First-principles data

| Compound | Symmetry | Method | Result |
|---|---|---|---|
| Hf2MoCo | P4/mmm | DFT-r2SCAN | electronic density of states N(E_F) with SO coupling 0.76 per eV per atom |
| Zr3Fe8Sn | R3m | DFT-r2SCAN | electronic density of states N(E_F) with SO coupling 0.39 per eV per atom |
| Pt3Cu12Au | P4/mmm | DFT-r2SCAN | electronic density of states N(E_F) with SO coupling 0.31 per eV per atom |
| LiSc2MgHg4 | R-3m | DFT-r2SCAN | electronic density of states N(E_F) with SO coupling 0.39 per eV per atom |
| Mg3Pt12Sb | P4/mmm | DFT-r2SCAN | electronic density of states N(E_F) with SO coupling 0.76 per eV per atom |
| Sr2Au4ZnAl3 | P-4m2 | DFT-r2SCAN | electronic density of states N(E_F) with SO coupling 0.48 per eV per atom |
| FePt5Ga2 | Cmmm | DFT-r2SCAN | electronic density of states N(E_F) with SO coupling 0.30 per eV per atom |
| Sr2InTeS5 | Cmc21 | r2SCAN+rVV10 | electronic density of states N(E_F) with SO coupling 0.05 per eV per atom |
| tungsten diarsenide | C2/m | DFT-r2SCAN | electronic density of states N(E_F) with SO coupling 0.33 per eV per atom |
| BaRu3Sn6 | Cmcm | DFT-r2SCAN | electronic density of states N(E_F) with SO coupling 0.42 per eV per atom |
| Zr5Zn2Sb | I4/mcm | DFT-r2SCAN | electronic density of states N(E_F) with SO coupling 0.69 per eV per atom |
| Ti6VTe2 | P-62m | DFT-r2SCAN | electronic density of states N(E_F) with SO coupling 0.60 per eV per atom |
| LaAu3Al4 | P4/mmm | DFT-r2SCAN | electronic density of states N(E_F) with SO coupling 0.44 per eV per atom |
| IrNb3S6 | P6322 | DFT-r2SCAN | electronic density of states N(E_F) with SO coupling 0.24 per eV per atom; cohesive energy including spin-orbit coupling 5.43 eV/atom |
| AuTeSe | P2/c | r2SCAN+rVV10 | electronic density of states N(E_F) with SO coupling 0.19 per eV per atom |
| La4MnSn8 | Pmm2 | DFT-r2SCAN | electronic density of states N(E_F) with SO coupling 0.39 per eV per atom |
| Ba2ZnSbS5 | Cmc21 | r2SCAN+rVV10 | electronic density of states N(E_F) with SO coupling 0.31 per eV per atom |
| HfTi2Se4 | C2/m | DFT-r2SCAN | electronic density of states N(E_F) with SO coupling 0.35 per eV per atom |
| Cu3HfS4 | Amm2 | DFT-r2SCAN | electronic density of states N(E_F) with SO coupling 0.50 per eV per atom; cohesive energy including spin-orbit coupling 4.48 eV/atom |
| SrRhCuSb2 | P4/nmm | DFT-r2SCAN | electronic density of states N(E_F) with SO coupling 0.55 per eV per atom |
| Sr3IrN3 | P63/m | DFT-r2SCAN | electronic density of states N(E_F) with SO coupling 0.56 per eV per atom |
| PdAg2Au | F-43m | DFT-r2SCAN | electronic density of states N(E_F) with SO coupling 0.27 per eV per atom |
| Ca2Pd3AgSn4 | P-4m2 | DFT-r2SCAN | electronic density of states N(E_F) with SO coupling 0.42 per eV per atom |
| Ir3CuGa4 | I4/mmm | DFT-r2SCAN | electronic density of states N(E_F) with SO coupling 0.21 per eV per atom |
| AgAuZn | Imm2 | DFT-r2SCAN | electronic density of states N(E_F) with SO coupling 0.25 per eV per atom |
| HfTiPd2Cu2In2 | P-4m2 | DFT-r2SCAN | electronic density of states N(E_F) with SO coupling 0.42 per eV per atom |
| Hf4SnC2P | P-6m2 | DFT-r2SCAN | electronic density of states N(E_F) with SO coupling 0.23 per eV per atom |
| Ti2Co3Ir3 | Pmmm | DFT-r2SCAN | electronic density of states N(E_F) with SO coupling 0.63 per eV per atom; cohesive energy including spin-orbit coupling 5.78 eV/atom |
| SrCaAu6 | Pm-3 | DFT-r2SCAN | electronic density of states N(E_F) with SO coupling 0.31 per eV per atom |
| C15b AuBe5 | - | DFT-r2SCAN | electronic density of states N(E_F) with SO coupling 0.15 per eV per atom |
| Ac3Ru2O10 | C2/m | DFT-r2SCAN | electronic density of states N(E_F) with SO coupling 0.25 per eV per atom |
| BaSb2Te4 | Cmcm | r2SCAN+rVV10 | electronic density of states N(E_F) with SO coupling 0.007 per eV per atom |